Crystal & Space group & Functional & Formation energy of a surface O vacancy [eV] \\
\hline
CaCo$_{2}$O$_{4}$ & I4$_{1}$/a & r2SCAN+U & 0.67 \\